Calculations on CuScOTe (P4/nmm) with DFT (r2SCAN) yield an elastic constant C11 of 183 GPa, an elastic constant C12 of 50.0 GPa, an elastic constant C13 of 50.9 GPa, an elastic constant C33 of 140 GPa, an elastic constant C44 of 19.0 GPa and an elastic constant C66 of 43.7 GPa.
Calculations on BaFe₂Se₃ (Pmc2₁) with r2SCAN+rVV10 and PBEsol+U yield an elastic constant C44 of 22.6 GPa, an elastic constant C55 of 19.2 GPa and an elastic constant C66 of 24.7 GPa.
Calculations on LaInTe2 (Amm2) with r2SCAN+rVV10 and r2SCAN yield an elastic constant C11 of 84.5 GPa, an elastic constant C12 of 41.0 GPa, an elastic constant C13 of 30.4 GPa, an elastic constant C22 of 89.5 GPa, an elastic constant C23 of 25.6 GPa and an elastic constant C33 of 100 GPa.
With DFT (r2SCAN), we obtain for GdAl3(BO3)4 (C2) an elastic constant C11 of 271 GPa, an elastic constant C12 of 182 GPa, an elastic constant C13 of 146 GPa, an elastic constant C22 of 416 GPa, an elastic constant C23 of 131 GPa and an elastic constant C33 of 303 GPa.